DFT results

With MACE-MPA-0 (machine-learned potential), we obtain for monoclinic PtNiGeSi (Pm) a unit cell volume (8 atoms) of 115.8 Å³ and a volume per atom of 14.48 Å³.
With DFT-LDA, we obtain for SrCa3Ag (Pm-3m) a unit cell volume of 187.8 Å³ and a number of formula units Z of 1.
With OFR2, we obtain for tetragonal Zr2Sn (I4/mcm) a volume of the conventional unit cell of 269.5 Å³, a number of atoms in the cell of 12 and a volume per atom of 22.46 Å³.
Calculations on NaCe5S8 (I-4) with r2SCAN meta-GGA yield a unit cell volume (28 atoms) of 648.2 Å³.
Calculations on triclinic K2Np3O8(SeO3)2 (P-1) with r2SCAN meta-GGA yield a cell volume (Z = 1) of 357.2 Å³.
Calculations on tetragonal TiNi6Si (P4/mmm) with BLYP yield a volume of the unit cell (Z = 1) of 94.38 Å³.
With r2SCAN meta-GGA, we obtain for orthorhombic MnAg2Zn4 (Cmmm) a unit-cell volume of 213.9 Å³ and a number of atoms in the cell of 14.
With PET-OMat-S (machine-learned potential), we obtain for Ge5STe4 (Cm) a unit cell volume of 541.3 Å³, a number of atoms in the cell of 20 and a volume per atom of 27.07 Å³.